Calculated properties

compound & symmetry & functional & lattice vibrational entropy at 50 K [J/(mol K)] & lattice vibrational entropy at 100 K [J/(mol K)] & lattice vibrational entropy at 200 K [J/(mol K)] & lattice vibrational entropy at 298 K [J/(mol K)] & lattice vibrational entropy at 600 K [J/(mol K)] & lattice vibrational entropy at 1000 K [J/(mol K)] \\
\hline
TlCu(CO3)(OH) & P63/m & r2SCAN+rVV10 & 28.8 & 68.0 & 129.6 & 177.6 & 281.6 & 369.6 \\
CrSnVO$_{6}$ & #102 & r2SCAN+U & 5.4 & 27.0 & 87.3 & 144.9 & 276.3 & 385.2 \\